YWC₂ (#62) | DFT (r2SCAN) | cell volume V (Z = 4): 208.3 Å³ | volume per atom: 13.02 Å³
L12 MgAg3 (Pm-3m) | AM05 | volume of the unit cell (Z = 1): 69.08 Å³
Ba2P2PoS5 (P-1) | r2SCAN+rVV10 | cell volume (20 atoms): 552.4 Å³
orthorhombic ZnSiN2 (Pna21) | DFT (r2SCAN) | cell volume V: 164.3 Å³ | number of atoms in the cell: 16
ordered Cs₂MgSn₀.₅Si₀.₅ (#38) | DFT-PBEsol | unit cell volume: 686.0 Å³ | number of atoms in the cell: 16
ordered In₀.₅Al₀.₅N (#122) | DFT-PBE | unit-cell volume (16 atoms): 208.8 Å³
antifluorite dicalcium silicide | DFT (r2SCAN) | unit cell volume (Z = 4): 368.3 Å³
InLiO (P4/mmm) | DFT-PBE | unit-cell volume (Z = 1): 42.10 Å³
α-magnesium chloride | HSE06+D3 | unit-cell volume (hexagonal axes, Z = 3): 205.8 Å³ | volume per atom: 22.87 Å³
ordered In₀.₅Ga₀.₃₇₅Al₀.₁₂₅As (#115) | PET-OMat-S (machine-learned potential) | cell volume V: 425.7 Å³ | number of atoms in the cell: 16 | volume per atom: 26.61 Å³
Ba₂CdIn (#225) | DFT (r2SCAN) | unit cell volume: 614.0 Å³ | number of formula units Z: 4
Hf3Ta5N8 (Amm2) | DFT (r2SCAN) | volume of the conventional unit cell (32 atoms): 349.9 Å³ | volume per atom: 10.93 Å³
Ga₄AlP₃As₂ (#44) | DFT (LDA) | unit-cell volume: 418.1 Å³ | number of formula units Z: 2
MgMn₅O₈ (#5) | PBE+U | cell volume V (28 atoms): 324.0 Å³ | volume per atom: 11.57 Å³
La₂Sc₂Ge₂N (#139) | PET-MAD-S 1.6 (machine-learned potential) | unit cell volume: 308.7 Å³ | number of atoms in the cell: 14
Pb₃BiV₃O₁₂ (#9) | DFT (r2SCAN) | unit cell volume: 1259 Å³ | number of atoms in the cell: 76 | volume per atom: 16.57 Å³